Within r²SCAN, the calcium nickel zinc phosphide Ca2Ni3ZnP4 [P-4m2, no. 115] is found to have an imaginary part of the interband dielectric function at 3 eV of 10 and an imaginary part of the interband dielectric function at 5 eV of 9.3.
Within r²SCAN, intermetallic TaRhPt3 [C2/c, no. 15] is found to have an imaginary part of the interband dielectric function at 3 eV of 27 and an imaginary part of the interband dielectric function at 5 eV of 9.5.
Within r²SCAN, the zirconium tantalum carbide Zr3TaC4 [Cmmm, no. 65] is found to have an imaginary part of the interband dielectric function at 0.5 eV of 8.7, an imaginary part of the interband dielectric function at 0.75 eV of 8.0, an imaginary part of the interband dielectric function at 1 eV of 6.4, an imaginary part of the interband dielectric function at 1.25 eV of 5.8, an imaginary part of the interband dielectric function at 1.5 eV of 5.9 and an imaginary part of the interband dielectric function at 2 eV of 10.
Within r²SCAN, Sc2NiCu3 [R-3m] is found to have an imaginary part of the interband dielectric function at 3 eV of 12 and an imaginary part of the interband dielectric function at 5 eV of 7.2.
In4GaSn5 [Cmmm] was studied in r²SCAN, where its imaginary part of the interband dielectric function at 0.5 eV equals 142, its imaginary part of the interband dielectric function at 0.75 eV equals 77, its imaginary part of the interband dielectric function at 1 eV equals 53, its imaginary part of the interband dielectric function at 1.25 eV equals 39, its imaginary part of the interband dielectric function at 1.5 eV equals 32 and its imaginary part of the interband dielectric function at 2 eV equals 23.
Within r²SCAN, LaZrAl4 [F-43m] is found to have an imaginary part of the interband dielectric function at 3 eV of 19 and an imaginary part of the interband dielectric function at 5 eV of 9.4.
Within r²SCAN, the barium platinum gallium antimonide Ba2Pt6GaSb [C2/m, no. 12] is found to have an imaginary part of the interband dielectric function at 0.5 eV of 42, an imaginary part of the interband dielectric function at 0.75 eV of 31, an imaginary part of the interband dielectric function at 1 eV of 28, an imaginary part of the interband dielectric function at 1.25 eV of 23, an imaginary part of the interband dielectric function at 1.5 eV of 21 and an imaginary part of the interband dielectric function at 2 eV of 20.
the strontium aluminum antimonide SrAlSb [Pnma, no. 62] was studied in r²SCAN+rVV10, where its imaginary part of the interband dielectric function at 0.5 eV equals 9.4, its imaginary part of the interband dielectric function at 0.75 eV equals 4.1, its imaginary part of the interband dielectric function at 1 eV equals 3.3, its imaginary part of the interband dielectric function at 1.25 eV equals 3.5, its imaginary part of the interband dielectric function at 1.5 eV equals 5.6 and its imaginary part of the interband dielectric function at 2 eV equals 19.